{"compound": "CuNa5F8", "space_group": "No. 65", "method": "r2SCAN shifted to the HSE06 gap", "photon energy hν at the 1 per micron onset of direct absorption [eV]": 4.12, "calculated onset energy in excess of the band gap Eg [eV]": 0.15, "photon energy hν at the 10 per micron onset of direct absorption [eV]": 4.74, "direct contribution to the absorption coefficient at 589 nm [per μm]": 0.00, "η_max of an ideal 0.5 μm thick solar cell (direct transitions only) [%]": 0.0}
{"compound": "C7H9N", "space_group": "No. 15", "method": "r2SCAN+rVV10 shifted to the HSE06 gap", "photon energy hν at the 1 per micron onset of direct absorption [eV]": 4.94, "calculated onset energy in excess of the band gap Eg [eV]": 0.22, "photon energy hν at the 10 per micron onset of direct absorption [eV]": 5.00, "direct contribution to the absorption coefficient at 589 nm [per μm]": 0.00, "η_max of an ideal 0.5 μm thick solar cell (direct transitions only) [%]": 0.0}
{"compound": "C5H8Cu2N4", "space_group": "Pna21", "method": "r2SCAN+rVV10 shifted to the HSE06 gap", "photon energy hν at the 1 per micron onset of direct absorption [eV]": 3.97, "calculated onset energy in excess of the band gap Eg [eV]": 0.25, "photon energy hν at the 10 per micron onset of direct absorption [eV]": 4.33, "direct contribution to the absorption coefficient at 589 nm [per μm]": 0.00, "η_max of an ideal 0.5 μm thick solar cell (direct transitions only) [%]": 0.1}
{"compound": "Mo2YbNaO8", "space_group": "No. 82", "method": "r2SCAN shifted to the HSE06 gap", "photon energy hν at the 1 per micron onset of direct absorption [eV]": 4.26, "calculated onset energy in excess of the band gap Eg [eV]": 0.08, "photon energy hν at the 10 per micron onset of direct absorption [eV]": 4.45, "direct contribution to the absorption coefficient at 589 nm [per μm]": 0.00, "η_max of an ideal 0.5 μm thick solar cell (direct transitions only) [%]": 0.0}
{"compound": "CuFr3F6", "space_group": "No. 2", "method": "r2SCAN shifted to the HSE06 gap", "photon energy hν at the 1 per micron onset of direct absorption [eV]": 4.13, "calculated onset energy in excess of the band gap Eg [eV]": 0.00, "photon energy hν at the 10 per micron onset of direct absorption [eV]": 4.13, "direct contribution to the absorption coefficient at 589 nm [per μm]": 0.00, "η_max of an ideal 0.5 μm thick solar cell (direct transitions only) [%]": 0.0}
{"compound": "LiBr·H2O", "space_group": "No. 51", "method": "r2SCAN+rVV10 shifted to the HSE06 gap", "photon energy hν at the 1 per micron onset of direct absorption [eV]": 5.95, "calculated onset energy in excess of the band gap Eg [eV]": 0.17, "photon energy hν at the 10 per micron onset of direct absorption [eV]": 6.63, "direct contribution to the absorption coefficient at 589 nm [per μm]": 0.00, "η_max of an ideal 0.5 μm thick solar cell (direct transitions only) [%]": 0.0}
{"compound": "C28H26N4NiO10", "space_group": "No. 2", "method": "r2SCAN+rVV10 shifted to the HSE06 gap", "photon energy hν at the 1 per micron onset of direct absorption [eV]": 3.61, "calculated onset energy in excess of the band gap Eg [eV]": 0.01, "photon energy hν at the 10 per micron onset of direct absorption [eV]": 5.03, "direct contribution to the absorption coefficient at 589 nm [per μm]": 0.00, "η_max of an ideal 0.5 μm thick solar cell (direct transitions only) [%]": 0.5}
{"compound": "La2O4", "space_group": "No. 12", "method": "r2SCAN shifted to the HSE06 gap", "photon energy hν at the 1 per micron onset of direct absorption [eV]": 5.47, "calculated onset energy in excess of the band gap Eg [eV]": 0.19, "photon energy hν at the 10 per micron onset of direct absorption [eV]": 5.93, "direct contribution to the absorption coefficient at 589 nm [per μm]": 0.00, "η_max of an ideal 0.5 μm thick solar cell (direct transitions only) [%]": 0.0}
{"compound": "CsEuBrCl2", "space_group": "P4/mbm", "method": "r2SCAN+rVV10 shifted to the HSE06 gap", "photon energy hν at the 1 per micron onset of direct absorption [eV]": 3.27, "calculated onset energy in excess of the band gap Eg [eV]": 0.09, "photon energy hν at the 10 per micron onset of direct absorption [eV]": 4.40, "direct contribution to the absorption coefficient at 589 nm [per μm]": 0.00, "η_max of an ideal 0.5 μm thick solar cell (direct transitions only) [%]": 2.4}
{"compound": "IrTlP2S7", "space_group": "No. 5", "method": "r2SCAN shifted to the HSE06 gap", "photon energy hν at the 1 per micron onset of direct absorption [eV]": 2.87, "calculated onset energy in excess of the band gap Eg [eV]": 0.27, "photon energy hν at the 10 per micron onset of direct absorption [eV]": 3.31, "direct contribution to the absorption coefficient at 589 nm [per μm]": 0.00, "η_max of an ideal 0.5 μm thick solar cell (direct transitions only) [%]": 5.6}
{"compound": "CdZn2(PO4)2", "space_group": "P-1", "method": "r2SCAN shifted to the HSE06 gap", "photon energy hν at the 1 per micron onset of direct absorption [eV]": 5.72, "calculated onset energy in excess of the band gap Eg [eV]": 0.97, "photon energy hν at the 10 per micron onset of direct absorption [eV]": 6.71, "direct contribution to the absorption coefficient at 589 nm [per μm]": 0.00, "η_max of an ideal 0.5 μm thick solar cell (direct transitions only) [%]": 0.0}
{"compound": "Rb3PuO4(OH)2·H2O", "space_group": "No. 14", "method": "r2SCAN shifted to the HSE06 gap", "photon energy hν at the 1 per micron onset of direct absorption [eV]": 4.11, "calculated onset energy in excess of the band gap Eg [eV]": 0.38, "photon energy hν at the 10 per micron onset of direct absorption [eV]": 4.22, "direct contribution to the absorption coefficient at 589 nm [per μm]": 0.00, "η_max of an ideal 0.5 μm thick solar cell (direct transitions only) [%]": 0.0}